DFT results

crystal; space group; system; theory; remark; result
(001) PuOF surface; No. 129; terminated by F over Pu, from the bulk band edges; r²SCAN; -; surface electron affinity 3.55 eV
(001) ordered ZnSn0.5Si0.5P2 surface; No. 82; terminated by half a plane of P over ZnSn, from the bulk band edges; HSE; -; surface electron affinity 3.81 eV
(0001) delafossite AgRhO2 surface; No. 166; terminated by Ag over O, from the bulk band edges; r²SCAN; -; surface electron affinity 4.40 eV
(20-1) ordered SnTe0.5Se1.5 surface; No. 6; terminated by Se over Te, from the bulk band edges; HSE; -; surface electron affinity 5.32 eV
(010) CsAsH2 surface; No. 8; 14.8 Å thin film; SCAN+rVV10; -; surface electron affinity 1.45 eV
(100) GdCuS2 surface; No. 14; 12.5 Å thin film; GGA-PBEsol; -; surface electron affinity 3.70 eV
(1-11) BaSb2F12 surface; No. 2; terminated by F over F and F, from the bulk band edges; r²SCAN+rVV10; -; surface electron affinity 4.68 eV
(100) CuN3 surface; No. 141; terminated by CuN3 over N, from the bulk band edges; HSE; -; surface electron affinity 3.10 eV
(001) RbAg3Te2 surface; No. 12; terminated by Rb over Te, from the bulk band edges; HSE; -; surface electron affinity 1.94 eV
(10-10) Ba2H3I surface; No. 164; terminated by half a plane of HI over BaH, from the bulk band edges; r²SCAN; -; surface electron affinity 1.91 eV
(100) NbVO5 surface; No. 62; terminated by O over V, from the bulk band edges; HSE; -; surface electron affinity 6.11 eV
Sb3AsTe6; P21/m; (001) surface, ending in Te over Sb, Te and Sb, from the bulk band edges; HSE; -; surface electron affinity 4.40 eV
(001) BaGe2F6 surface; No. 15; terminated by F over F and F, from the bulk band edges; r²SCAN; -; surface electron affinity 1.87 eV
(100) Cu2Mg(PO4)2 surface; No. 1; terminated by half a plane of Cu over O, O and Cu, from the bulk band edges; r²SCAN; -; surface electron affinity 5.29 eV
(100) InGa2P3 surface; No. 12; 11.9 Å thin film; GGA-PBEsol; -; surface electron affinity 4.19 eV
InCrS3; No. 36; two-dimensional crystal, 1L; HSE; -; surface electron affinity 4.68 eV
(100) Ag2GeS2Te surface; No. 44; 4.1 Å thin film; optB88-vdW; -; surface electron affinity 4.00 eV
CaSnO3; Cmcm; (110) surface, 12.0 Å film; HSE; -; surface electron affinity 3.35 eV
(11-20) In4NP3 surface; No. 156; 4.0 Å thin film; r²SCAN; -; surface electron affinity 3.51 eV
(10-11) Cs3Bi2Br9 surface; No. 164; terminated by half a plane of Br over CsBr, from the bulk band edges; r²SCAN+rVV10; -; surface electron affinity 3.57 eV
(10-2) BaCuSi2P3 surface; No. 11; terminated by BaCu over Si2P, from the bulk band edges; r²SCAN; -; surface electron affinity 3.13 eV
(0001) Ho2CF2 surface; No. 164; terminated by F over Ho, from the bulk band edges; HSE; 4f levels left out; surface electron affinity 2.44 eV
Po3Bi2; -; sheet; DFT-LDA; -; electron affinity 4.57 eV
(100) Sb6O7(SO4)2 surface; No. 37; terminated by O over O, S, SbO, O, O, O, Sb, Sb and O, from the bulk band edges; r²SCAN; -; surface electron affinity 4.46 eV